DFT results

Calculations on UVF6 (No. 225) with r²SCAN+U yield a minimum V–F interatomic distance of 2.06 Å and a minimum U–F interatomic distance of 2.19 Å.
Calculations on Gd2HfO5 (Cmcm) with r2SCAN yield a formation enthalpy of -3.73 eV atom⁻¹.
With PET-OMat-S (machine-learned potential), we obtain for Mg2PbSe4 (No. 121) a C44 of 16.64 GPa, a Poisson's ratio (Voigt–Reuss–Hill average) of 0.268, a v_L (polycrystal) of 2.776 km s⁻¹, a transverse elastic wave velocity in the polycrystal of 1.562 km s⁻¹ and a Debye temperature derived from elastic moduli of 165.9 K.
Calculations on GaC4N2H4Cl3 (No. 15) with r²SCAN+rVV10 yield an elastic stiffness constant C44 of 5.4 GPa, an elastic stiffness constant C55 of 23.9 GPa, an elastic stiffness constant C66 of 6.2 GPa, an elastic stiffness constant C15 of 8.7 GPa, an elastic stiffness constant C25 of -3.9 GPa and an elastic stiffness constant C35 of 23.5 GPa.